DFT results

Calculations on ordered Al1.5Ga0.5Se3 (Cm, No. 8) with r2SCAN+SOC yield a ΔE_mix vs. I41md Ga2Se3 and I41md Al2Se3 of 1.479 meV/atom.